DFT results

[HSE06, on the structure from r2SCAN, of the electrons alone, at long wavelengths] Cu2ZrSeS2 (C2/m): birefringence at the HSE06 level = 0.371, HSE06 refractive index = 2.795
[r²SCAN] ScVB4 (P6/mmm): theoretical bandgap energy = 0.00 eV
[r²SCAN] Ba2CuAg3O4 (C2/m): formation energy from the elements = -1.37 eV/atom
[r²SCAN] TaVMn4 (F-43m): largest sphere-integrated spin magnetisation = 2.48 Bohr magnetons
[HSE06] Tl2Au2ThTe4 (C2/m): theoretical smallest valence-to-conduction band separation at the same k-point = 0.93 eV, theoretical energy gap including spin-orbit interaction = 0.84 eV, theoretical direct gap Eg,dir with spin-orbit coupling included = 0.84 eV
[r²SCAN] CdTe, migration of the Ca interstitial, doubly positive (remark: this method missed its lab check): barrier to long-range migration in 3D = 1.09 eV
[r²SCAN] Fr2AmF8 (I4/mmm): Js = 0.12 T
[r²SCAN] ScNi4As2 (P42/mnm): 1D u_rms(Sc) at 0 K = 0.048 angstrom, 1D u_rms(Ni) at 0 K = 0.043 angstrom, 1D u_rms(As) at 0 K = 0.038 angstrom
[r²SCAN] Ba2MgPt4Ge3 (P-4m2): R(450 nm) = 41 %, R(550 nm) = 52 %, R(633 nm) = 49 %, R(650 nm) = 51 %
[r2SCAN+rVV10] RbMnUTe3 (P21/m): cell volume per atom = 36.7 Å³ per atom
[r²SCAN] Pd4Au3Ga (I4/mmm): interband imaginary permittivity ε″ at 3 eV = 10, interband imaginary permittivity ε″ at 5 eV = 5.5
[r²SCAN] La8Au2Al (Imm2): cell volume per atom = 31.6 Å³ per atom
[r²SCAN] Nb2Ga3 (Fdd2): formation energy from the elements = -0.35 eV/atom
[r²SCAN] Sn3Ge2Si (P3m1): frequency of the lowest Γ-point optical mode (negative values denote imaginary frequencies) = 44.43 cm^-1, lattice thermal conductivity at 300 K, averaged over x, y and z = 37.09 W m-1 K-1, κph(300 K) perpendicular to the c axis = 37.99 W m-1 K-1, κL along the c axis at 300 K = 35.30 W m-1 K-1, lattice thermal conductivity (κxx + κyy + κzz)/3 at 300 K with one isotope per element = 40.88 W m-1 K-1
[r²SCAN] CoZn3 (I4/mmm): largest sphere-integrated spin magnetisation = 1.36 Bohr magnetons
[r²SCAN] Sr10Al2ClF25 (Fd-3m): E above hull = 0.0 meV/atom, cohesive energy (E_coh) = 5.40 eV/atom, volumetric mass density = 4.35 g/cm³
[r²SCAN] Mg2Pd5Te (Pbam): magnetic moment per atom = 0.00 Bohr magnetons per atom
[r²SCAN] Ti5NbCo4 (P4/mmm): theoretical bandgap energy = 0.00 eV
[r²SCAN] Ta3VS6 (P6322): magnitude of the V spin magnetic moment with spin-orbit coupling = 1.85 Bohr magnetons
[r²SCAN] Sc2Mo4Ga3C3 (C2/c): density of states at the Fermi energy = 0.46 per eV per atom
[r2SCAN+rVV10] C14H15ClHg2I2N2OS (P-1): NN N–Hg separation = 2.38 angstrom, NN Hg–I separation = 2.72 angstrom
[r2SCAN+rVV10] C20H28N2O4 (P-1): C45 = -4.8 GPa, C46 = 6.9 GPa, C56 = -3.5 GPa
[GGA-PBEsol] Cd2HgZn2Se5 (R3m): formation energy from the elements = -0.51 eV/atom
[r2SCAN+U] Ag3PuI2F6 (C2/m): NN Pu–F separation = 2.08 angstrom, NN Ag–F separation = 2.61 angstrom, NN Ag–I separation = 2.71 angstrom